Within r2SCAN, Ni$_3$Si$_4$ (C2/m) is found to have a mean formation energy of a set of vacancies of 1.45 eV.

Within r2SCAN, L12 ZrIr3 (Pm-3m) is found to have a mean formation energy of a set of vacancies of 2.98 eV.

bcc Fe (Im-3m) was studied in r2SCAN, where its mean formation energy of a set of vacancies equals 2.01 eV.

Ta3W2Ni4 (R-3m) was studied in r2SCAN, where its mean formation energy of a set of vacancies equals 2.35 eV.